Calculated properties

At the r2SCAN+SOC level, C10H20O2 (P21) shows a SOC-induced valence-band spin splitting of 1 meV and a CB spin splitting of 0.00 meV.
At the PBEsol level, BaBi2O6 (P-31m, #162) shows a Hill-averaged shear modulus GH of 30.76 GPa, a polycrystalline Young's modulus (Hill) of 81.18 GPa, an elastic constant C11 of 153.8 GPa, an elastic constant C12 of 83.88 GPa and an elastic constant C13 of 44.58 GPa.
According to r2SCAN, CaNb2N3(10-10) (P63/mcm, #193) has a work function φ of 2.82 eV.
At the r2SCAN level, SrHfSi3O9 (P-6c2, #188) shows a compression modulus of 114 GPa.
According to PBEsol, ZnGa2SnO6 (R3, #146) (uniaxial strain ∥ [11-20]: +3%) has a conduction-band effective mass of 0.19 m0.
At the r2SCAN level, BaCa5Mg6 (Cmmm, #65) shows an optical dielectric constant (real part, 633 nm) of -5.2 and an imaginary dielectric function ε2(633 nm) of 10.
According to HSE06, a disordered solid solution of Zr0.975Ge0.025O2 (P21/c, #14) has a computed energy gap of 5.10 eV.
According to r2SCAN, SrCoAs2 (Cmcm, #63) (remark: The state that began with all its spins parallel has moments of quite other sizes, and lies 9.9 meV per spin above this order in r2SCAN, which is far less than in the model. So its spins don't follow the model, and none of these values can be relied on) has a Weiss temperature of -227 K.
According to r2SCAN+rVV10, CdAl4Sb4S (R3m) has a G-modulus of 29 GPa and a Young's modulus E of 74 GPa.
According to r2SCAN+rVV10, RbAgSe (P-6m2) has a mean Bader atomic volume of rubidium of 27.3 Å^3, a mean Bader atomic volume of silver of 25.9 Å^3 and a mean Bader atomic volume of selenium of 33.9 Å^3.
According to r2SCAN, B2 ScPt has a density of states within about 0.2 eV of the Fermi energy of 0.553 states/eV per atom, a mean magnitude of the group velocity on the Fermi surface of 7.714 10⁵ m/s, a Hill-averaged shear modulus GH of 44.04 GPa, a polycrystalline Young's modulus (Hill) of 120.4 GPa, an elastic constant C11 of 192.8 GPa and an elastic constant C12 of 130.7 GPa.
At the PBEsol level, Sr2SnZr3O9 (P4/mmm, #123) shows a ΔEf of -3.05 eV atom⁻¹.
According to r2SCAN, SrHfCu10 (Pmmm, #47) has an unscreened plasma frequency of 4.86 eV, a Fermi velocity vF (rms) of 5.48 ×10⁵ m/s, a ρλ of 12.3 ×10⁻¹⁶ Ω m², a lowest plasma frequency ωp of 3.83 eV, a plasma frequency along the direction where it is highest of 6.39 eV and a figure of merit ρλ along the optimal transport axis of 7.57 ×10⁻¹⁶ Ω m².
At the r2SCAN+rVV10 level, pyrite-type ZnSe2 (Pa-3) shows a G-modulus of 33 GPa and a Young's modulus E of 86 GPa.
At the r2SCAN+rVV10 shifted to the HSE06 gap level, CuInI3Br (P1, #1) shows a computed onset energy in excess of the band gap Eg of 0.06 eV, a lowest photon energy with direct absorption coefficient α_dir ≥ 10 μm⁻¹ of 2.97 eV, a direct absorption coefficient at 589 nm of 0.00 per μm and an ideal PCE at 0.5 μm absorber thickness (direct transitions only) of 12.1 %.
At the r2SCAN level, Mg4Rh2In3 (C2/m, #12) shows a compression modulus of 70 GPa.